Calculated properties

According to HSE06, As1 K1 Na1 Se3 [Cmcm] has a calculated electronic band gap of 0.00 eV.
According to HSE06, CsIn4Br5 [I4/mmm] has a calculated electronic band gap of 2.23 eV.
According to HSE06, ZnSb2O4 [P42/mbc] has a calculated electronic band gap of 3.63 eV.
According to WC, Mg5 O6 Zn1 [P-3m1] (under 20 GPa) has a calculated electronic band gap of 4.21 eV.
According to r2SCAN+rVV10, K2TlPaS4 [P2/m] has a calculated electronic band gap of 1.15 eV.
At the HSE06 level, Cr1 Mn1 O6 Sc2 [P2_1/c] shows a calculated electronic band gap of 3.14 eV.
At the r2SCAN+D3(BJ) level, La2YF3At6 [Cm] shows a calculated electronic band gap of 2.39 eV.
According to HSE06, Cs1 Li1 Se3 Zr1 [P2_1/m] has a calculated electronic band gap of 1.79 eV.
According to r2SCAN, Rh4 Sc2 Y1 Zn1 [R-3m] has a calculated electronic band gap of 0.00 eV.
According to v2-sregTM, Cu1 Mg2 O6 Rh1 [R3] has a calculated electronic band gap of 0.00 eV.
According to r2SCAN, GaAlAsP [I212121] has a calculated electronic band gap of 1.79 eV.
At the HSE06 level, Rb6Mn3Br14 [P3] shows a calculated electronic band gap of 0.62 eV.